Simulation summary

AgTa3O8 (Ibam)
functional: r²SCAN
cell volume (Z = 4): 533.3 Å³

trigonal F6GaLiSn (P312)
functional: r²SCAN
unit cell volume (9 atoms): 118.2 Å³
volume per atom: 13.13 Å³